First-principles data

Task: estimate the DFT (r2SCAN) result for Ca₆Ir₇Al₁₆ (Fm3̄m).
Answer: real permittivity ε′ at 633 nm -4.1 and dielectric loss factor ε″ at 633 nm wavelength 16

Q: What does DFT (r2SCAN) give for GdZnGa (P6₃/mmc)?
A: The real permittivity ε′ at 633 nm is -1.7 and the dielectric loss factor ε″ at 633 nm wavelength is 16.

Q: What does r²SCAN+U give for BaVO3 (Pm-3m)?
A: The real permittivity ε′ at 633 nm is 5.3 and the dielectric loss factor ε″ at 633 nm wavelength is 0.26.

Q: What does r²SCAN+rVV10 give for SrPtAuBi₂ (P2₁/m)?
A: The real permittivity ε′ at 633 nm is 1.7 and the dielectric loss factor ε″ at 633 nm wavelength is 17.

Task: estimate the DFT (r2SCAN) result for Y₃Ni₇As₄ (C2/m).
Answer: real permittivity ε′ at 633 nm 5.1 and dielectric loss factor ε″ at 633 nm wavelength 17

Q: What does DFT (r2SCAN) give for B20 nickel monosilicide?
A: The real permittivity ε′ at 633 nm is -4.7 and the dielectric loss factor ε″ at 633 nm wavelength is 22.

Q: What does DFT (r2SCAN) give for Ti₂MnPtC (P4/mmm)?
A: The real permittivity ε′ at 633 nm is 7.0 and the dielectric loss factor ε″ at 633 nm wavelength is 16.

Task: estimate the DFT (r2SCAN) result for Ca₇Mg (I4/mmm).
Answer: real permittivity ε′ at 633 nm -9.6 and dielectric loss factor ε″ at 633 nm wavelength 4.2

Task: estimate the DFT (r2SCAN) result for Sr₂Cu₄Ge₃Si (P4̄m2).
Answer: real permittivity ε′ at 633 nm -8.8 and dielectric loss factor ε″ at 633 nm wavelength 8.7

Task: estimate the DFT (r2SCAN) result for ordered MgHf₀.₅Zr₀.₅ (P4mm).
Answer: real permittivity ε′ at 633 nm -5.7 and dielectric loss factor ε″ at 633 nm wavelength 30

Q: What does DFT (r2SCAN) give for LaRhPdSn2 (P21/m)?
A: The real permittivity ε′ at 633 nm is -1.8 and the dielectric loss factor ε″ at 633 nm wavelength is 9.9.

Task: estimate the DFT (r2SCAN) result for Mg₃MnAu₄ (P4/mmm).
Answer: real permittivity ε′ at 633 nm -22 and dielectric loss factor ε″ at 633 nm wavelength 13